First-principles data

[DFT (r2SCAN)] PbSn3O8 [P3221]: density = 5.78 g/cm3, energy above the convex hull of competing phases = 399 meV per atom, energy of cohesion = 4.19 eV atom⁻¹
[DFT (r2SCAN)] V12Sn3Ge [Pmmm]: principal EFG component V_zz at the Ge site = -3.85 ×10²¹ V/m², (V_xx − V_yy)/V_zz at the Ge site = 0.47, magnitude of e²qQ/h at the Ge site = 18.2 MHz, highest nuclear quadrupole resonance frequency of germanium = 2.98 MHz
[PBEsol+SOC] half-Heusler MgNiSb: Drude plasma energy = 5.8 eV, v_F,rms = 0.69 ×10⁶ m/s, ħω_ln = 17 meV, root-mean-square phonon energy ħω_2 weighted by electron–phonon coupling = 20 meV, λ⟨ω²⟩ = 110 meV², phonon energy at 50% of the integrated e-ph coupling strength λ = 19 meV
[r2SCAN+rVV10] Sr(H2PO2)2 [C2/c], (100) surface, 2 H termination above P, from the bulk band edges: E_vac − E_CBM = 0.34 eV
[HSEsol] ZnBeSe2 [I-42d]: average volume per atom = 19.3 Å³/atom
[hybrid DFT (HSE06)] Cd4TeSe3 [P-43m], Te on the Cd site: zero-phonon line for electron capture in charge state +1 = 0.78 eV, relaxation energy for electron capture in charge state +1 = 0.54 eV, average vibrational quantum for electron capture by a centre of charge +1 = 16 meV, Huang–Rhys factor S (lower bound, electron capture, q = +1) = 32.8, classical barrier for nonradiative electron capture in the +1 charge state = 0.03 eV
[DFT (r2SCAN)] Sc3IrZn3Ge2 [P-62m]: closest Zn–Ge contact distance = 2.57 Å, closest Ir–Zn contact distance = 2.58 Å, closest Sc–Ir contact distance = 2.72 Å
[DFT (PBEsol)] Hg5Cu3 [P4/mmm] (remark: without LO-TO splitting): maximum zone-center phonon frequency (no LO-TO splitting) = 152 cm⁻¹
[HSE06+SOC] LaCoC2 [Cc]: undoped Seebeck coefficient along the third-best conducting direction at room temperature = -598 μV K⁻¹, undoped Seebeck coefficient along the third-best conducting direction at 600 K = -356 μV K⁻¹, undoped Seebeck coefficient along the third-best conducting direction at 900 K = -271 μV K⁻¹
[AM05] BaMg2Bi2 [I4/mmm], (101) surface, 4.4 Å film: E_vac − E_CBM = 2.51 eV
[r2SCAN+rVV10] Fr4I3Cl [Cmmm]: splitting of the top two valence bands = 0.01 eV
[r2SCAN+SOC] MgAl2Te2Se2 [C2], conduction electrons: (PF/τ)_max (300 K, abs(S) ≥ 100 μV/K) = 2.5 ×10¹⁰ W/(m K² s), (PF/τ)_max (600 K, abs(S) ≥ 100 μV/K) = 8.8 ×10¹⁰ W/(m K² s), (PF/τ)_max (900 K, abs(S) ≥ 100 μV/K) = 43 ×10¹⁰ W/(m K² s)
[SOGGA] Sc2YAl2N5 [R3m], +3% biaxial strain in the (0001) plane (remark: doubtful: the gap is so narrow that the bands may be crossed or inverted): theoretical lowest direct bandgap = 1.230 eV
[r2SCAN+rVV10 shifted to the HSE06 gap] C11H12F2N4O3 [P21]: direct optical absorption onset E_onset at 1 μm⁻¹ = 4.40 eV, theoretical absorption onset relative to the band gap = 0.08 eV, direct optical absorption onset E_onset at 10 μm⁻¹ = 4.52 eV, direct contribution to the absorption coefficient at 589 nm = 0.00 per μm, ideal solar cell efficiency for a 0.5 μm thick absorber with direct absorption only = 0.0 %
[DFT (r2SCAN)] Cu2InAlSe2S2 [C2]: principal EFG component V_zz at the In site = 2.26 ×10²¹ V/m², (V_xx − V_yy)/V_zz at the In site = 0.25, magnitude of e²qQ/h at the In site = 42.1 MHz, highest nuclear quadrupole resonance frequency of indium = 6.98 MHz, principal EFG component V_zz at the Al site = -0.34 ×10²¹ V/m², (V_xx − V_yy)/V_zz at the Al site = 0.02
[DFT (r2SCAN)] Sr2LuOsO6 [P2_1/c]: principal EFG component V_zz at the Sr site = -4.12 ×10²¹ V/m², (V_xx − V_yy)/V_zz at the Sr site = 0.68, magnitude of e²qQ/h at the Sr site = 30.4 MHz, highest nuclear quadrupole resonance frequency of strontium = 4.87 MHz, principal EFG component V_zz at the Lu site = 1.81 ×10²¹ V/m², (V_xx − V_yy)/V_zz at the Lu site = 0.51